Calculated properties

At the PBEsol level, Z-phase TaCrN (P4/nmm) shows a DOS within ~0.2 eV of EF of 0.343 states/eV per atom, a GH of 188.6 GPa, a Hill Young's modulus EH of 473.9 GPa, an elastic stiffness c11 of 616.9 GPa, an elastic stiffness c12 of 270.1 GPa and an elastic stiffness c13 of 152.6 GPa.
At the PBEsol level, HfCrN (P4/nmm) shows a DOS within ~0.2 eV of EF of 0.529 states/eV per atom, a GH of 136.9 GPa, a Hill Young's modulus EH of 351.2 GPa, an elastic stiffness c11 of 505.2 GPa, an elastic stiffness c12 of 197.5 GPa and an elastic stiffness c13 of 136.0 GPa.
At the BLYP level, Rh₄GaAlSn₂ (Pmmm) shows a DOS within ~0.2 eV of EF of 0.347 states/eV per atom.
At the MS-PBEl level, Cr₃Zn (Cmmm) shows a DOS within ~0.2 eV of EF of 0.577 states/eV per atom and an average Fermi velocity of 3.802 10⁵ m/s.
According to HSE06, a (100)-cut slab of La₂IrGe (about 11 Å thick (on the ordered crystal's own axes), with Sc for the outermost La) has a DOS within ~0.2 eV of EF of 0.750 states/eV per atom.
At the LDA level, SrPdNiZn₅ (Imm2) shows a DOS within ~0.2 eV of EF of 0.463 states/eV per atom.
According to r2SCAN, the (001) surface of MoSn2O6 (P42/mnm) (14.6 Å film) has a DOS within ~0.2 eV of EF of 0.114 states/eV per atom, a DOS spin polarization near EF of 41.36 % and a largest on-site spin moment of 1.177 Bohr magnetons.
According to optB86b-vdW, IrCu₄Ag (P3m1) has a DOS within ~0.2 eV of EF of 0.540 states/eV per atom.